## Sc₅HfN₅ (C2/m, No. 12)
hybrid DFT (HSE06) results
calculated band gap: 0.0 eV

## La24In7GaO48 (Cm)
r2SCANh results
energy of formation: -3.2 eV per atom

## ordered Sr₀.₇₅Ca₀.₂₅S (Cmmm, No. 65)
DFT (r2SCAN) results
volume: 26 Å³ per atom

## MgTi₂O₂(PO₄)₂ (P2₁/c, No. 14), substitutional Li on the Mg site (Li_Mg)
r2SCAN with HSE06 band edges results
remark: further charges may be stable
zero phonon line (electron capture at charge 0): 3.84 eV
relaxation energy (electron capture at charge 0): 1.44 eV
mean phonon energy (electron capture at charge 0): 74 meV
lower bound on the Huang Rhys factor (electron capture at charge 0): 19.3
classical barrier to nonradiative capture (electron capture at charge 0): 1.00 eV
emission peak if radiative (electron capture at charge 0): 2.40 eV